Calculated properties

1. UPu2N4 (space group #55): DFT-r2SCAN average QTAIM charge of U 2.46 e, average QTAIM charge of Pu 1.86 e, average QTAIM charge of N -1.55 e
2. BaLa2GeSe2 (001) surface (space group #51): r2SCAN+rVV10 specific surface energy 0.39 J/m^2
3. Pb2AuO2I (space group R-3m): MACE-MPA-0 (machine-learned potential) average volume per atom 25.6 A^3/atom
4. CoNi3Pt (space group #11): DFT-r2SCAN average QTAIM charge of Co 0.28 e, average QTAIM charge of Ni 0.10 e, average QTAIM charge of Pt -0.57 e
5. β-Ga1.75In0.25O3/β-Al0.5In0.25Ga1.25O3 heterojunction on β-Ga1.75In0.25O3(010): a dielectric-dependent hybrid+SOC (remark: this method failed a lab check: barrier for holes) VBM of β-Ga1.75In0.25O3 relative to β-Al0.5In0.25Ga1.25O3 -0.107 eV
6. Na3ReO4 (space group #121): MACE-MPA-0 (machine-learned potential) average volume per atom 14.7 A^3/atom
7. HfTaTe4 (space group #10): r2SCAN+rVV10 Ta–Te nearest-neighbor distance 2.81 Å, Hf–Te nearest-neighbor distance 2.85 Å
8. MgMnSe2 (space group #115), under biaxial strain of +2% in the (001) plane: PET-OMat-S (machine-learned potential) average volume per atom 26.5 A^3/atom
9. Ba2ScHO3 (space group #129): DFT-r2SCAN energy above the convex hull 0.0 meV per atom, cohesive energy 5.52 eV/atom, ρ 5.13 g cm⁻³
10. BaRa2Al3Si3H3 (space group #146): DFT-r2SCAN unit-cell parameter a 7.528 Å, lattice parameter c 16.21 Å, ρ 4.744 g cm⁻³, mean nearest-neighbour distance 2.152 Å
11. KMnOSe (space group #129): DFT-PBEsol (remark: not the ground state) magnetization M 1.00 Bohr magnetons per atom
12. K2CaTiSe4 (space group #1): DFT-r2SCAN theoretical VBM–CBM gap 1.26 eV